Computed values

Compound; Theory; Remark; Result
GeO2, doped with 10^15.3 cm⁻³ Al, grown at 1250 °C with anion share 1 and 10^0 bar of hydrogen, annealed at 900 °C; HSE (33% exact exchange) with charged-cell correction; hydrogen from H2 or its compound with the anion, whichever gives it the lower chemical potential; acceptor level 0.692 eV
4H-SiC:In ([In] = 10^17 cm⁻³, growth temperature 1700 °C, anion share 1); VASP (PBEsol); -; "acceptor level 0.274 eV; supersaturation 1.16 eV"
GaAs grown at 900 °C with anion share 0.5, incorporating 32% AlAs and 10^20.4 beryllium atoms per cm³; VASP (PBEsol with hybrid band edges); -; "acceptor level 0.0358 eV; supersaturation 0.0936 eV"
SnO2, doped with 10^17 cm⁻³ Al, grown at 1100 °C with anion share 1; VASP (PBEsol with hybrid band edges); -; acceptor level 1.02 eV
c-BN:Be ([Be] = 10^19.3 cm⁻³, growth temperature 1700 °C, anion share 1); HSE (25% exact exchange, 33% in cubic BN); -; acceptor level 0.251 eV
Zn-doped GaSe (10^16 cm⁻³) grown at 450 °C with an anion share of 0.9; HSE06 with PBEsol spin-orbit shift; -; acceptor level 0.270 eV
Na-doped CuI (10^17 cm⁻³) grown at 250 °C with an anion share of 0.74; HSE (33% exact exchange) with PBEsol spin-orbit shift; -; acceptor level 0.150 eV
CuInSe2 with 30% CuGaSe2, doped with 10^19 cm⁻³ Na, grown at 580 °C with anion share 0.9 and copper share 0.6; our DFT code (r²SCAN); -; "acceptor level 0.0393 eV; log10 of the solubility per cm³ 18.85; supersaturation 0.0254 eV"
4H-SiC:Al ([Al] = 10^20.3 cm⁻³, growth temperature 2100 °C, anion share 1); HSE06 with charged-cell correction; -; acceptor level 0.213 eV
Si, doped with 10^20.3 cm⁻³ Ga, grown at 850 °C; HSE (25% exact exchange in Si, 33% in Ge); -; acceptor level 0.0513 eV
Mg-doped AlN (10^18 cm⁻³) grown at 1400 °C with an anion share of 1; VASP (PBEsol with hybrid band edges); -; acceptor level 1.22 eV
GaN, doped with 10^15.2 cm⁻³ Mg, grown at 800 °C with anion share 1 and 10^0 bar of hydrogen, annealed at 800 °C; VASP (PBEsol with hybrid band edges); hydrogen from H2 or its compound with the anion, whichever gives it the lower chemical potential; acceptor level 0.529 eV
Nb-doped MoS₂ (10^20.51 cm⁻³) grown at 1100 °C with an anion share of 0.7; HSE06 with charged-cell correction; -; acceptor level 0.167 eV
Be-doped GaAs (10^19.21 cm⁻³) grown at 950 °C with an anion share of 0.41; HSE (33% exact exchange) with charged-cell correction; -; acceptor level 0.0205 eV
P-doped ZnTe (10^17.65 cm⁻³) grown at 450 °C with an anion share of 0.35; HSE (33% exact exchange) with Kumagai-Oba correction; -; acceptor level 0.0447 eV
4H-SiC, doped with 10^16.7 cm⁻³ Zn, grown at 1550 °C with anion share 1 and 10^−1 bar of hydrogen; VASP (PBEsol); hydrogen from H2 or its compound with the anion, whichever gives it the lower chemical potential; "acceptor level 0.367 eV; supersaturation 0.660 eV"